First-principles data

Ge3Sn2SiN8 (Pm, monoclinic) was studied in GGA-PBEsol (remark: doubtful), where its hole mass (harmonic mean over directions) equals 3.569 m_e.
Cu: the Cu(111) surface with 2 Cu and 1 Si added, structure dcd416 was studied in r²SCAN, where its energy from the start equals -0.40 eV.